GeLiNi3 in R3m | PET-OMat, quasi-harmonic to first order (on a structure that the potential relaxed and DFT didn't) | mean linear thermal expansion at 300 K by a learned potential: 15.6 10⁻⁶/K | mean linear thermal expansion from 300 to 1000 K by a learned potential: 16.7 10⁻⁶/K | mean Grüneisen parameter at 300 K by a learned potential: 1.99 | thermal expansion along a at 300 K by a learned potential: 16.1 10⁻⁶/K | thermal expansion along b at 300 K by a learned potential: 16.1 10⁻⁶/K | thermal expansion along c at 300 K by a learned potential: 14.5 10⁻⁶/K
Ba2LuNaO8Si2 in C2/c | a learned potential, quasi-harmonic to first order, on a structure that the potential relaxed and DFT didn't | mean linear thermal expansion at 300 K by a learned potential: 11.8 10⁻⁶/K | mean linear thermal expansion from 300 to 1000 K by a learned potential: 12.9 10⁻⁶/K | mean Grüneisen parameter at 300 K by a learned potential: 1.40 | thermal pressure coefficient at 300 K by a learned potential: 2.98 MPa/K
LaTcSi3 in I4mm | PET-MAD, quasi-harmonic to first order, on a structure that the potential relaxed and DFT didn't | mean linear thermal expansion at 300 K by a learned potential: 4.3 10⁻⁶/K | mean linear thermal expansion from 300 to 1000 K by a learned potential: 4.6 10⁻⁶/K | mean Grüneisen parameter at 300 K by a learned potential: 0.58 | thermal pressure coefficient at 300 K by a learned potential: 1.17 MPa/K | thermal expansion along a at 300 K by a learned potential: 13.1 10⁻⁶/K | thermal expansion along b at 300 K by a learned potential: 13.1 10⁻⁶/K
Pd3Tl7 in P6_3mc | a learned potential, quasi-harmonic to first order, on a structure that the potential relaxed and DFT didn't | mean linear thermal expansion at 300 K by a learned potential: 23.7 10⁻⁶/K | mean Grüneisen parameter at 300 K by a learned potential: 2.73 | thermal pressure coefficient at 300 K by a learned potential: 5.03 MPa/K | thermal expansion along a at 300 K by a learned potential: 34.9 10⁻⁶/K | thermal expansion along b at 300 K by a learned potential: 34.9 10⁻⁶/K | thermal expansion along c at 300 K by a learned potential: 1.2 10⁻⁶/K
CGaNbSc in P6_3mc | PET-OMAD, quasi-harmonic to first order (on a structure that the potential relaxed and DFT didn't) | mean linear thermal expansion at 300 K by a learned potential: 8.6 10⁻⁶/K | mean linear thermal expansion from 300 to 1000 K by a learned potential: 9.6 10⁻⁶/K | mean Grüneisen parameter at 300 K by a learned potential: 1.37 | thermal expansion along a at 300 K by a learned potential: 12.1 10⁻⁶/K | thermal expansion along b at 300 K by a learned potential: 12.1 10⁻⁶/K | thermal expansion along c at 300 K by a learned potential: 1.7 10⁻⁶/K
LuTl3 in Pm-3m | PET-MAD, quasi-harmonic to first order (on a structure that the potential relaxed and DFT didn't) | mean linear thermal expansion at 300 K by a learned potential: 19.9 10⁻⁶/K | mean Grüneisen parameter at 300 K by a learned potential: 1.98 | thermal expansion along a at 300 K by a learned potential: 19.9 10⁻⁶/K | thermal expansion along b at 300 K by a learned potential: 19.9 10⁻⁶/K | thermal expansion along c at 300 K by a learned potential: 19.9 10⁻⁶/K
Er3Sm3Tl2 in Im-3m | a learned potential, quasi-harmonic to first order, on a structure that the potential relaxed and DFT didn't | mean linear thermal expansion at 300 K by a learned potential: 14.3 10⁻⁶/K | mean linear thermal expansion from 300 to 1000 K by a learned potential: 14.4 10⁻⁶/K | mean Grüneisen parameter at 300 K by a learned potential: 1.46 | thermal pressure coefficient at 300 K by a learned potential: 2.18 MPa/K | thermal expansion along a at 300 K by a learned potential: 14.3 10⁻⁶/K | thermal expansion along b at 300 K by a learned potential: 14.3 10⁻⁶/K
Zr3Sn in Cmcm | a learned potential, quasi-harmonic to first order, on a structure that the potential relaxed and DFT didn't | mean linear thermal expansion at 300 K by a learned potential: 7.4 10⁻⁶/K | mean linear thermal expansion from 300 to 1000 K by a learned potential: 7.6 10⁻⁶/K | mean Grüneisen parameter at 300 K by a learned potential: 1.31 | thermal pressure coefficient at 300 K by a learned potential: 2.38 MPa/K | thermal expansion along a at 300 K by a learned potential: 2.4 10⁻⁶/K | thermal expansion along b at 300 K by a learned potential: 12.5 10⁻⁶/K